DFT results

Q: What does DD-RSH-CAM give for interstitial Sn in Ca2SnO4 [Pbam] (remark: further charges may be stable)?
A: The donor level (+/0) above E_v is 4.52 eV, the donor level (+/0) below E_c is 1.44 eV, the transition level (0/2-) above E_v is 4.81 eV and the transition level (0/2-) below E_c is 1.14 eV.

Task: estimate the r²SCAN with HSE06 band edges result for a substitutional Cr impurity at the Ga site (CrGa) in alpha-quartz-type GaAsO4.
Answer: triple donor level (3+/2+) above E_v 0.26 eV, triple donor level (3+/2+) below E_c 5.14 eV, double donor level (2+/+) above E_v 1.04 eV, double donor level (2+/+) below E_c 4.37 eV, donor level (+/0) above E_v 3.06 eV and donor level (+/0) below E_c 2.35 eV

Q: What does DD-RSH-CAM give for P vacancy in GaAlP2 [I-42d] (remark: further charges may be stable)?
A: The transition level (3+/+) above E_v is 0.36 eV, the transition level (3+/+) below E_c is 2.04 eV, the transition level (+/-) above E_v is 1.55 eV and the transition level (+/-) below E_c is 0.85 eV.

Task: estimate the DD-RSH-CAM result for O vacancy in La2ScAlO6 [P21/c] (site 4e at 0.19 0.01 0.26).
Answer: double donor level (2+/+) above E_v 3.92 eV, double donor level (2+/+) below E_c 3.01 eV, donor level (+/0) above E_v 4.82 eV, donor level (+/0) below E_c 2.12 eV, acceptor level (0/-) above E_v 6.51 eV and acceptor level (0/-) below E_c 0.42 eV